With r2SCAN, we obtain for LiFeP (P4/nmm) a states at the Fermi level of 0.11 per eV per atom. With r2SCAN, we obtain for orthorhombic LaNi2Al (#59) a states at the Fermi level of 0.49 per eV per atom. Calculations on triclinic YAg2CuF8 (#2) with r2SCAN+U yield a states at the Fermi level of 0.32 per eV per atom. Calculations on tetragonal ThPd2Si2 (#139) with r2SCAN yield a states at the Fermi level of 0.42 per eV per atom. With r2SCAN, we obtain for monoclinic In8Ga3Bi2 (#12) a states at the Fermi level of 0.42 per eV per atom. With r2SCAN+U, we obtain for Ba3Cu2RuO9 (C2/m) a states at the Fermi level of 0.38 per eV per atom. Calculations on orthorhombic Ba2PdGa3 (#69) with r2SCAN yield a states at the Fermi level of 0.57 per eV per atom. With r2SCAN, we obtain for monoclinic Sc8SbTe3 (#6) a states at the Fermi level of 0.68 per eV per atom. Calculations on La8NiSn2 (C2/m) with r2SCAN yield a states at the Fermi level of 0.84 per eV per atom. With r2SCAN, we obtain for Ba2PdIn4Ga3 (P-4m2) a states at the Fermi level of 0.52 per eV per atom. Calculations on tetragonal Sc2CuAu (#123) with r2SCAN yield a states at the Fermi level of 0.66 per eV per atom. With r2SCAN, we obtain for monoclinic Na3YF7 (#8) a states at the Fermi level of 0.065 per eV per atom. Calculations on SrAu2Sn (Pnma) with r2SCAN yield a states at the Fermi level of 0.34 per eV per atom. With r2SCAN, we obtain for cubic CuNi4InSe8 (#216) a states at the Fermi level of 0.36 per eV per atom. With r2SCAN, we obtain for cubic MgZn13 (#226) a states at the Fermi level of 0.12 per eV per atom. With r2SCAN+rVV10, we obtain for monoclinic PdPt5Te12 (#12) a states at the Fermi level of 0.37 per eV per atom. Calculations on HfTi2Nb (P4/mmm) with r2SCAN yield a states at the Fermi level of 0.91 per eV per atom. With r2SCAN, we obtain for SrCa5Au6 (Cmmm) a states at the Fermi level of 0.68 per eV per atom. Calculations on tetragonal TaMoIr2 (#139) with r2SCAN yield a states at the Fermi level of 0.69 per eV per atom. With r2SCAN, we obtain for tetragonal MgFe2Rh3 (#123) a states at the Fermi level of 0.13 per eV per atom. With r2SCAN, we obtain for orthorhombic TiV6Al (#38) a states at the Fermi level of 0.73 per eV per atom. Calculations on tetragonal V2MnCoIr2Al2 (#115) with r2SCAN yield a states at the Fermi level of 0.49 per eV per atom. Calculations on orthorhombic LaY2Rh (#63) with r2SCAN yield a states at the Fermi level of 1.14 per eV per atom. With r2SCAN+rVV10, we obtain for orthorhombic RbNbSe3 (#36) a states at the Fermi level of 0.076 per eV per atom. Calculations on La3Ir4P4 (Immm) with r2SCAN yield a states at the Fermi level of 0.34 per eV per atom. With r2SCAN+rVV10, we obtain for monoclinic Sn4SiAs6 (#9) a states at the Fermi level of 0.064 per eV per atom. With r2SCAN, we obtain for Ta5B2As (I4/mcm) a states at the Fermi level of 0.20 per eV per atom. Calculations on orthorhombic Ta4CTe8 (#55) with r2SCAN+rVV10 yield a states at the Fermi level of 0.33 per eV per atom. With r2SCAN, we obtain for monoclinic Mg8Pt2In (#12) a states at the Fermi level of 0.32 per eV per atom. With r2SCAN, we obtain for hexagonal YMgRh (#189) a states at the Fermi level of 0.52 per eV per atom. Calculations on monoclinic Sr2TiNbO6 (#12) with r2SCAN+U yield a states at the Fermi level of 0.23 per eV per atom. Calculations on La6MgCo2 (Immm) with r2SCAN yield a states at the Fermi level of 1.14 per eV per atom.